Simulation summary

[PET-MAD-S 1.6 (machine-learned potential)] hexagonal AuGa (space group P6₃/mmc, no. 194): volume of the unit cell (Z = 2) = 75.20 Å³, volume per atom = 18.80 Å³
[DFT (PBE)] tetragonal BaSr₂Pb₃O₉ (space group P4/mmm, no. 123): unit cell volume = 247.1 Å³, number of atoms in the cell = 15
[BLYP] α-tungsten hexachloride (remark: it relaxed far from the starting structure): unit-cell volume (hexagonal axes) = 2887 Å³, number of atoms in the cell = 21, volume per atom = 137.5 Å³
[MACE-MPA-0 (machine-learned potential)] monoclinic Cu₂HgPbS₃Se (space group Cm, no. 8): volume of the conventional unit cell = 377.8 Å³, number of atoms in the cell = 16
[DFT (PBE)] AlTa2IrCo8 (space group Cm): conventional cell volume (24 atoms) = 295.7 Å³, volume per atom = 12.32 Å³
[DFT (PBEsol)] orthorhombic Hf₂Te (space group Cmcm, no. 63): volume of the conventional unit cell (12 atoms) = 253.6 Å³
[MACE-MPA-0 (machine-learned potential)] cubic MnZnGa₄O₈ (space group F4̄3m, no. 216): conventional cell volume (Z = 4) = 620.1 Å³
[PBE+D3(BJ)] trigonal SnPt₂S₆ (space group P3̄1m, no. 162): volume of the unit cell (9 atoms) = 181.7 Å³, volume per atom = 20.19 Å³
[DFT (PBEsol)] rutile-type zirconia: cell volume V = 76.40 Å³, number of formula units Z = 2
[DFT-LDA] Na (space group Im-3m): cell volume = 66.58 Å³, number of atoms in the cell = 2
[r2SCAN meta-GGA] tetragonal VCr₄Al (space group P4/mmm, no. 123): volume of the unit cell = 79.80 Å³, number of formula units Z = 1
[r2SCAN meta-GGA] rhombohedral Sn₃NO₄F₃ (space group R3, no. 146): unit-cell volume (hexagonal axes, Z = 3) = 566.8 Å³, volume per atom = 17.18 Å³
[DFT (PBE)] monoclinic Ba₂SO₅ (space group C2/m, no. 12): unit-cell volume = 598.1 Å³, number of atoms in the cell = 32
[r2SCAN meta-GGA] orthorhombic Mg₃Y₃Hg₃TlIn₂ (space group Imm2, no. 44): cell volume = 569.4 Å³, number of formula units Z = 2
[r2SCAN meta-GGA] orthorhombic Hf₂TiRh₅ (space group Pbam, no. 55): cell volume V (16 atoms) = 247.5 Å³
[r2SCAN meta-GGA] cubic ordered Ge₀.₁₂₅Si₀.₈₇₅ (space group I2₁3, no. 199): conventional cell volume (64 atoms) = 1306 Å³, volume per atom = 20.41 Å³
[DFT (PBEsol)] orthorhombic Mo₂Nb₂CN₃ (space group Pmm2, no. 25): unit-cell volume (8 atoms) = 82.57 Å³, volume per atom = 10.32 Å³
[PET-OMat-S (machine-learned potential)] tetragonal Ta₂Co (space group I4/mcm, no. 140): unit-cell volume = 186.5 Å³, number of atoms in the cell = 12, volume per atom = 15.54 Å³
[r²SCAN+rVV10] La5Y3As8 (space group R-3m): cell volume V (hexagonal axes) = 1321 Å³, number of formula units Z = 3
[rVV10] triclinic TaMoS₄ (space group P1, no. 1): unit-cell volume = 114.9 Å³, number of atoms in the cell = 6
[r2SCAN meta-GGA] SrScAgSSe2 (space group Cmcm): cell volume V = 554.9 Å³, number of atoms in the cell = 24
[HSE06 hybrid DFT] Cu4NiAl5 (space group P4/mmm): unit-cell volume = 128.9 Å³, number of atoms in the cell = 10
[DFT (PBEsol)] monoclinic KLi₂SbSeS₃ (space group Cm, no. 8): volume of the conventional unit cell = 385.5 Å³, number of formula units Z = 2, volume per atom = 24.09 Å³
[r²SCAN+SOC] hexagonal CaHfCu₄Al₂ (space group P6̄m2, no. 187): volume of the unit cell (8 atoms) = 131.7 Å³
[DFT (PBEsol)] rhombohedral BaCuZn₂ (space group R3m, no. 160): cell volume (hexagonal axes, Z = 3) = 274.0 Å³
[r2SCAN meta-GGA] SrAl2B2O7 (space group R32): conventional cell volume (hexagonal axes, Z = 3) = 501.9 Å³
[HSE06 hybrid DFT] chalcopyrite magnesium silicon nitride: unit cell volume = 168.5 Å³, number of formula units Z = 4
[HSE06 hybrid DFT] tetragonal Cu₁₂In₃Sn (space group P4/mmm, no. 123): volume of the unit cell (Z = 1) = 229.3 Å³
[HSE06 hybrid DFT] In3AlP3Sb (space group R3m): conventional cell volume (hexagonal axes) = 632.8 Å³, number of formula units Z = 3
[WC] tetragonal NaGaSi (space group P4/nmm, no. 129): unit-cell volume = 125.4 Å³, number of formula units Z = 2
[r2SCAN meta-GGA] tetragonal Cu₃S₂ (space group P4̄m2, no. 115): unit-cell volume = 155.6 Å³, number of atoms in the cell = 10
[DFT (PBEsol)] rhombohedral CsLiSi₂Te₃ (space group R3, no. 146): cell volume (hexagonal axes) = 713.2 Å³, number of formula units Z = 3, volume per atom = 33.96 Å³